DFT-HSE06 gives the Zn3BeS4(310) surface [P-43m] (outermost layer Zn (out of ZnBe), subsurface S (out of Zn2S2), ZnBe, S, ZnS2 (out of Zn2S2) and S, from the bulk band edges) a surface electron affinity of 2.2 eV.
DFT-r2SCAN predicts that the BaZn(CO3)F2(0001) surface [P6_3/m] (outermost layer ZnCO3, subsurface F, from the bulk band edges) has a surface electron affinity of 1.2 eV.
DFT-HSE06 gives the Ba3IrO6(001) surface [C2/m] (outermost layer half a layer of Ba, subsurface O, from the bulk band edges) a surface electron affinity of 1.3 eV.
v2-sregTM predicts that a nanosheet of PbZnSeTe (2L, θ = 180°, Se atop Zn) (remark: doubtful) has an electron affinity of 4.3 eV.
DFT-HSE06 gives the mullite-type Bi2Fe4O9(100) surface (outermost layer Bi, subsurface FeO, from the bulk band edges) a surface electron affinity of 1.9 eV.
DFT-HSE06 predicts that the (211) surface of CuBC4N4 [P-43m] (ending in 2 N over 2 C (out of 3 C), CuBCN and 2 N, from the bulk band edges) has a surface electron affinity of 3.6 eV.
HISS gives neutral Vac_Se in a sheet of CaMgP2Se6 (30-atom host supercell) (remark: doubtful) an electron affinity of 3.7 eV.
DFT-HSE06 gives the Ge4SiS6(100) surface [Cc] (outermost layer GeS, subsurface S, from the bulk band edges) a surface electron affinity of 3.7 eV.
DFT-r2SCAN predicts that the (100) surface of ScIn2AlN4 [I-4] (12.0 Å film) has a surface electron affinity of 5.0 eV.
DFT-HSE06 predicts that the (11-1) surface of SrVO3 [P21/m] (ending in O over 2 O, from the bulk band edges) has a surface electron affinity of 2.6 eV.
r2SCAN+U predicts that the SrTi4O8(100) surface [P-1] (outermost layer 2 O, subsurface SrTi2, from the bulk band edges) has a surface electron affinity of 3.1 eV.
mBEEF gives neutral Vac_Se (next to 1 In and 2 Sb) in a sheet of InSbSe3 (20-atom host supercell) an electron affinity of 4.9 eV.
DFT (LDA) gives the Ag2GeS2Se(110) surface [Cmc2_1] (film 12.0 angstroms in thickness) a surface electron affinity of 4.8 eV.
DFT-HSE06 predicts that the KBe2B3O7(11-2) surface [C2/c] (outermost layer KBeO, subsurface Be, from the bulk band edges) has a surface electron affinity of 0.3 eV.
DFT-r2SCAN gives the SrRuO4(001) surface [I4_1/a] (outermost layer 2 O, subsurface SrRu, from the bulk band edges) a surface electron affinity of 4.5 eV.
DFT-HSE06 predicts that a (001) film of CsNaZnS2 (about 8 Å thick (on the ordered crystal's own axes), with Se for the outermost S) has an electron affinity of 2.2 eV.
DFT-HSE06 predicts that the Cs3AgF4(100) surface [Immm] (film 4.0 angstroms in thickness) has a surface electron affinity of 0.7 eV.
DFT-HSE06 predicts that the (010) surface of PdAuF5 [P-1] (ending in half a plane of Au over F, from the bulk band edges) has a surface electron affinity of 6.0 eV.
r2SCAN+U gives the CeB2O4Cl(011) surface [P-1] (outermost layer O, subsurface BO, from the bulk band edges) a surface electron affinity of 3.8 eV.
DFT-HSE06 predicts that the La3SbSe6(111) surface [Cmc2_1] (outermost layer La, subsurface Se, from the bulk band edges) has a surface electron affinity of 3.5 eV.
rVV10 gives a nanosheet of Ta2WMoO11 [R3m] (1 layer thick) (remark: doubtful) a surface electron affinity of 6.1 eV.
DFT-HSE06 gives the YGaF6(110) surface [Fm-3m] (outermost layer 2 F, subsurface YGaF2, from the bulk band edges) a surface electron affinity of 4.1 eV.
DFT-r2SCAN predicts that the Ag5(PO4)Te(100) surface [P4/nmm] (outermost layer 2 Ag, subsurface O, from the bulk band edges) has a surface electron affinity of 4.2 eV.
DFT-HSE06 predicts that the α-Mg2C3(001) surface (outermost layer Mg2C3, subsurface Mg2C3, from the bulk band edges) has a surface electron affinity of 2.1 eV.